Simulation summary

compound & space group & system & theory & maximum first-shell bond length around indium [angstrom] & relative volume change [%] \\
\hline
ordered RhAl1.5In1.5 & No. 26 & at 2 GPa & r²SCAN & 3.426 & -1.863 \\